* cubic VRh3 in No. 221: vdW-DF-C09 unit cell volume (Z = 1) 53.41 Å³